Simulation summary

According to r2SCAN+U, CaTi3O(PO4)3 (P21/m) has a unit cell volume of 497.2 Å³, a number of formula units Z of 2 and a volume per atom of 12.43 Å³.
According to r2SCAN meta-GGA, NaIn3 (C2/m) has a conventional cell volume (Z = 28) of 3224 Å³.